Q: What does r²SCAN give for MgCu5Ge2 (space group P4/mmm)?
A: The (ρλ)_max (worst transport axis) is 14.7 ×10⁻¹⁶ Ω m².

Task: estimate the r²SCAN shifted to the HSE06 gap result for Sr3(AsO4)2 (space group P21/c).
Answer: n (λ = 589 nm, E nearly ⊥ ab) 1.63, refractive index for 589 nm light polarised at an angle of 8° to the a-axis 1.65 and refractive index nb at 589 nm 1.66

Q: What does r²SCAN give for Al2O9Pb2Si2 (space group Pbcn, orthorhombic)?
A: The slope of Eg versus pressure is -57.0 meV/GPa, the calculated band gap volume deformation potential is 5.89 eV, the calculated dE_g^dir/d ln V is 6.13 eV and the bulk modulus (K) is 103 GPa.

Task: estimate the r²SCAN+rVV10 result for Au2BaBiSn (space group P21/m, monoclinic).
Answer: ε′(633 nm) -0.27 and optical dielectric constant (imaginary part, 633 nm) 14